First-principles data

[r2SCAN] Mn3Ni3S8 (space group R-3m, No. 166): energy above the hull (EAH) = 20 meV atom⁻¹, cohesive energy = 4.10 eV atom⁻¹, D(EF) = 0.41 per eV per atom, bare linear specific-heat coefficient γb = 13.4 mJ/(mol K²), mass per unit volume = 4.41 g/cc
[r2SCAN] ScRu3C (space group Pm-3m): S_vib(50 K) = 6.0 J/(mol K), S_vib(100 K) = 33.0 J/(mol K), S_vib(200 K) = 86.0 J/(mol K), S_vib(298 K) = 126.0 J/(mol K), S_vib(600 K) = 205.0 J/(mol K), S_vib(1000 K) = 267.0 J/(mol K)
[r2SCAN] InPd3Ti (space group C2/c, No. 15): energy above the hull (EAH) = 13 meV atom⁻¹, cohesive energy = 4.49 eV atom⁻¹, D(EF) = 0.54 per eV per atom, bare linear specific-heat coefficient γb = 6.40 mJ/(mol K²), mass per unit volume = 10.05 g/cc
[r²SCAN+rVV10] AlSr (space group P63/mmc, No. 194): energy above the hull (EAH) = 32 meV atom⁻¹, cohesive energy = 3.07 eV atom⁻¹, D(EF) = 0.40 per eV per atom, bare linear specific-heat coefficient γb = 1.88 mJ/(mol K²), mass per unit volume = 2.59 g/cc; vs expt.: AlSr (phase not stated): density 2.782 g/cm³ (X-ray density)